DFT results

| formula | symmetry | case | method | result |
|---|---|---|---|---|
| tetragonal ZrAl2Si | I-4m2, #119 | - | DFT (r2SCAN) | net moment 0.00 μB/atom |
| triclinic Cu3AuS2 | P1, #1 | - | DFT (r2SCAN) | shear modulus 19.3 GPa; Young's modulus 52.4 GPa; Poisson ratio 0.36; density 7.13 g/cm³; hydrostatic bulk modulus 50.7 GPa; universal anisotropy index 3.1 |
| orthorhombic ZrPtPdZn | Imm2, #44 | on the lattice of ZrPtNiZn | TPSS | density of states within about 0.2 eV of the Fermi level 0.577 states/eV per atom; mean Fermi velocity 4.692 10⁵ m/s |
| rhombohedral Ta4Mo2RuCo | R-3m, #166 | point defect v_Ta^{0} (next to 1 Co, 4 Mo and 3 Ru), 32-atom cell, from the pure elements | DFT (r2SCAN) | defect formation energy 4.59 eV |